Q: What does r2SCAN give for Nb2Co6B in #225?
A: The interband part of Im ε(ω) at a photon energy of 3 eV is 22 and the interband part of Im ε(ω) at a photon energy of 5 eV is 11.

Task: estimate the r2SCAN result for ScHfPtZn in #216.
Answer: interband part of Im ε(ω) at a photon energy of 0.5 eV 40, interband part of Im ε(ω) at a photon energy of 0.75 eV 42, interband part of Im ε(ω) at a photon energy of 1 eV 34, interband part of Im ε(ω) at a photon energy of 1.25 eV 22, interband part of Im ε(ω) at a photon energy of 1.5 eV 14 and interband part of Im ε(ω) at a photon energy of 2 eV 8.4

Task: estimate the r2SCAN result for LaRu in #194.
Answer: interband part of Im ε(ω) at a photon energy of 0.5 eV 14, interband part of Im ε(ω) at a photon energy of 0.75 eV 11, interband part of Im ε(ω) at a photon energy of 1 eV 11, interband part of Im ε(ω) at a photon energy of 1.25 eV 14, interband part of Im ε(ω) at a photon energy of 1.5 eV 25 and interband part of Im ε(ω) at a photon energy of 2 eV 21

Task: estimate the r2SCAN result for Pd2Cu3Ag in #123.
Answer: interband part of Im ε(ω) at a photon energy of 0.5 eV 17, interband part of Im ε(ω) at a photon energy of 0.75 eV 40, interband part of Im ε(ω) at a photon energy of 1 eV 46, interband part of Im ε(ω) at a photon energy of 1.25 eV 32, interband part of Im ε(ω) at a photon energy of 1.5 eV 22 and interband part of Im ε(ω) at a photon energy of 2 eV 15

Q: What does r2SCAN give for Mg3Pt2 in #12?
A: The interband part of Im ε(ω) at a photon energy of 0.5 eV is 111, the interband part of Im ε(ω) at a photon energy of 0.75 eV is 82, the interband part of Im ε(ω) at a photon energy of 1 eV is 50, the interband part of Im ε(ω) at a photon energy of 1.25 eV is 30, the interband part of Im ε(ω) at a photon energy of 1.5 eV is 21 and the interband part of Im ε(ω) at a photon energy of 2 eV is 13.

Task: estimate the r2SCAN result for CaAg4ZnGa2 in R-3m.
Answer: interband part of Im ε(ω) at a photon energy of 0.5 eV 77, interband part of Im ε(ω) at a photon energy of 0.75 eV 45, interband part of Im ε(ω) at a photon energy of 1 eV 29, interband part of Im ε(ω) at a photon energy of 1.25 eV 22, interband part of Im ε(ω) at a photon energy of 1.5 eV 27 and interband part of Im ε(ω) at a photon energy of 2 eV 14

Q: What does r2SCAN give for SrMnIrSi2 in #119?
A: The interband part of Im ε(ω) at a photon energy of 0.5 eV is 25, the interband part of Im ε(ω) at a photon energy of 0.75 eV is 29, the interband part of Im ε(ω) at a photon energy of 1 eV is 20, the interband part of Im ε(ω) at a photon energy of 1.25 eV is 18, the interband part of Im ε(ω) at a photon energy of 1.5 eV is 16 and the interband part of Im ε(ω) at a photon energy of 2 eV is 15.

Q: What does r2SCAN give for BaMgIrIn2 in #123?
A: The interband part of Im ε(ω) at a photon energy of 3 eV is 17 and the interband part of Im ε(ω) at a photon energy of 5 eV is 5.0.

Task: estimate the r2SCAN result for Ca3Rh2Sn7 in #65.
Answer: interband part of Im ε(ω) at a photon energy of 0.5 eV 88, interband part of Im ε(ω) at a photon energy of 0.75 eV 39, interband part of Im ε(ω) at a photon energy of 1 eV 32, interband part of Im ε(ω) at a photon energy of 1.25 eV 23, interband part of Im ε(ω) at a photon energy of 1.5 eV 22 and interband part of Im ε(ω) at a photon energy of 2 eV 13

Q: What does r2SCAN give for Ti2MoPd in #225?
A: The interband part of Im ε(ω) at a photon energy of 3 eV is 21 and the interband part of Im ε(ω) at a photon energy of 5 eV is 9.9.

Task: estimate the r2SCAN result for CaY4Au5 in #123.
Answer: interband part of Im ε(ω) at a photon energy of 3 eV 7.0 and interband part of Im ε(ω) at a photon energy of 5 eV 6.4

Q: What does r2SCAN give for VCoRh2 in #123?
A: The interband part of Im ε(ω) at a photon energy of 0.5 eV is 52, the interband part of Im ε(ω) at a photon energy of 0.75 eV is 54, the interband part of Im ε(ω) at a photon energy of 1 eV is 46, the interband part of Im ε(ω) at a photon energy of 1.25 eV is 51, the interband part of Im ε(ω) at a photon energy of 1.5 eV is 57 and the interband part of Im ε(ω) at a photon energy of 2 eV is 48.

Task: estimate the r2SCAN result for Y2Ni2B2CN in #99.
Answer: interband part of Im ε(ω) at a photon energy of 0.5 eV 27, interband part of Im ε(ω) at a photon energy of 0.75 eV 17, interband part of Im ε(ω) at a photon energy of 1 eV 15, interband part of Im ε(ω) at a photon energy of 1.25 eV 19, interband part of Im ε(ω) at a photon energy of 1.5 eV 16 and interband part of Im ε(ω) at a photon energy of 2 eV 12

Q: What does r2SCAN give for Sc4Pt2AgGa in #166?
A: The interband part of Im ε(ω) at a photon energy of 3 eV is 8.1 and the interband part of Im ε(ω) at a photon energy of 5 eV is 11.

Task: estimate the r2SCAN+rVV10 result for SrPd4Bi12 in #204.
Answer: interband part of Im ε(ω) at a photon energy of 0.5 eV 106, interband part of Im ε(ω) at a photon energy of 0.75 eV 56, interband part of Im ε(ω) at a photon energy of 1 eV 40, interband part of Im ε(ω) at a photon energy of 1.25 eV 38, interband part of Im ε(ω) at a photon energy of 1.5 eV 37 and interband part of Im ε(ω) at a photon energy of 2 eV 21

Task: estimate the r2SCAN result for PdGa12Al6 in #148.
Answer: interband part of Im ε(ω) at a photon energy of 0.5 eV 211, interband part of Im ε(ω) at a photon energy of 0.75 eV 126, interband part of Im ε(ω) at a photon energy of 1 eV 91, interband part of Im ε(ω) at a photon energy of 1.25 eV 66, interband part of Im ε(ω) at a photon energy of 1.5 eV 51 and interband part of Im ε(ω) at a photon energy of 2 eV 32

Task: estimate the r2SCAN result for Ti5Rh6Zn in Immm.
Answer: interband part of Im ε(ω) at a photon energy of 0.5 eV 59, interband part of Im ε(ω) at a photon energy of 0.75 eV 35, interband part of Im ε(ω) at a photon energy of 1 eV 32, interband part of Im ε(ω) at a photon energy of 1.25 eV 33, interband part of Im ε(ω) at a photon energy of 1.5 eV 25 and interband part of Im ε(ω) at a photon energy of 2 eV 18

Task: estimate the r2SCAN result for La4YIn5 in #123.
Answer: interband part of Im ε(ω) at a photon energy of 3 eV 9.2 and interband part of Im ε(ω) at a photon energy of 5 eV 5.3

Task: estimate the r2SCAN result for Ca2La2Zn3 in #166.
Answer: interband part of Im ε(ω) at a photon energy of 0.5 eV 83, interband part of Im ε(ω) at a photon energy of 0.75 eV 42, interband part of Im ε(ω) at a photon energy of 1 eV 24, interband part of Im ε(ω) at a photon energy of 1.25 eV 23, interband part of Im ε(ω) at a photon energy of 1.5 eV 19 and interband part of Im ε(ω) at a photon energy of 2 eV 18

Q: What does r2SCAN give for ScCoSn3 in #65?
A: The interband part of Im ε(ω) at a photon energy of 3 eV is 17 and the interband part of Im ε(ω) at a photon energy of 5 eV is 9.3.

Task: estimate the r2SCAN result for Sr2PtZn3Sn4 in #115.
Answer: interband part of Im ε(ω) at a photon energy of 0.5 eV 71, interband part of Im ε(ω) at a photon energy of 0.75 eV 42, interband part of Im ε(ω) at a photon energy of 1 eV 36, interband part of Im ε(ω) at a photon energy of 1.25 eV 16, interband part of Im ε(ω) at a photon energy of 1.5 eV 10 and interband part of Im ε(ω) at a photon energy of 2 eV 19

Task: estimate the r2SCAN+rVV10 result for ScBi2 in #139.
Answer: interband part of Im ε(ω) at a photon energy of 0.5 eV 36, interband part of Im ε(ω) at a photon energy of 0.75 eV 63, interband part of Im ε(ω) at a photon energy of 1 eV 56, interband part of Im ε(ω) at a photon energy of 1.25 eV 33, interband part of Im ε(ω) at a photon energy of 1.5 eV 27 and interband part of Im ε(ω) at a photon energy of 2 eV 20

Q: What does r2SCAN give for Sc5Mg2Cu2In in #127?
A: The interband part of Im ε(ω) at a photon energy of 0.5 eV is 58, the interband part of Im ε(ω) at a photon energy of 0.75 eV is 32, the interband part of Im ε(ω) at a photon energy of 1 eV is 28, the interband part of Im ε(ω) at a photon energy of 1.25 eV is 22, the interband part of Im ε(ω) at a photon energy of 1.5 eV is 19 and the interband part of Im ε(ω) at a photon energy of 2 eV is 16.

Q: What does r2SCAN give for Ca3PdAg8 in #160?
A: The interband part of Im ε(ω) at a photon energy of 0.5 eV is 93, the interband part of Im ε(ω) at a photon energy of 0.75 eV is 53, the interband part of Im ε(ω) at a photon energy of 1 eV is 35, the interband part of Im ε(ω) at a photon energy of 1.25 eV is 17, the interband part of Im ε(ω) at a photon energy of 1.5 eV is 10 and the interband part of Im ε(ω) at a photon energy of 2 eV is 6.7.

Q: What does r2SCAN give for Ca3Ag2Ge3 in #63?
A: The interband part of Im ε(ω) at a photon energy of 0.5 eV is 21, the interband part of Im ε(ω) at a photon energy of 0.75 eV is 25, the interband part of Im ε(ω) at a photon energy of 1 eV is 15, the interband part of Im ε(ω) at a photon energy of 1.25 eV is 10, the interband part of Im ε(ω) at a photon energy of 1.5 eV is 12 and the interband part of Im ε(ω) at a photon energy of 2 eV is 18.

Task: estimate the r2SCAN result for Hf3CoPd2Zn3 in #189.
Answer: interband part of Im ε(ω) at a photon energy of 0.5 eV 61, interband part of Im ε(ω) at a photon energy of 0.75 eV 37, interband part of Im ε(ω) at a photon energy of 1 eV 29, interband part of Im ε(ω) at a photon energy of 1.25 eV 27, interband part of Im ε(ω) at a photon energy of 1.5 eV 30 and interband part of Im ε(ω) at a photon energy of 2 eV 17

Q: What does r2SCAN give for Sr3PdIn3Ge2 in #189?
A: The interband part of Im ε(ω) at a photon energy of 3 eV is 12 and the interband part of Im ε(ω) at a photon energy of 5 eV is 4.8.

Task: estimate the r2SCAN result for Ca3MgAu6Ge4 in #44.
Answer: interband part of Im ε(ω) at a photon energy of 0.5 eV 43, interband part of Im ε(ω) at a photon energy of 0.75 eV 33, interband part of Im ε(ω) at a photon energy of 1 eV 26, interband part of Im ε(ω) at a photon energy of 1.25 eV 22, interband part of Im ε(ω) at a photon energy of 1.5 eV 21 and interband part of Im ε(ω) at a photon energy of 2 eV 19

Q: What does r2SCAN give for LaRh4B in #191?
A: The interband part of Im ε(ω) at a photon energy of 3 eV is 14 and the interband part of Im ε(ω) at a photon energy of 5 eV is 8.0.

Q: What does r2SCAN give for Ca2MgPt2 in #71?
A: The interband part of Im ε(ω) at a photon energy of 0.5 eV is 19, the interband part of Im ε(ω) at a photon energy of 0.75 eV is 25, the interband part of Im ε(ω) at a photon energy of 1 eV is 22, the interband part of Im ε(ω) at a photon energy of 1.25 eV is 12, the interband part of Im ε(ω) at a photon energy of 1.5 eV is 13 and the interband part of Im ε(ω) at a photon energy of 2 eV is 9.8.

Task: estimate the r2SCAN+rVV10 result for ordered Ba2Sb0.5P0.5 in #123.
Answer: interband part of Im ε(ω) at a photon energy of 3 eV 9.1 and interband part of Im ε(ω) at a photon energy of 5 eV 6.8

Task: estimate the r2SCAN result for Sr2Cu6Sb5 in I4/mmm.
Answer: interband part of Im ε(ω) at a photon energy of 3 eV 14 and interband part of Im ε(ω) at a photon energy of 5 eV 8.3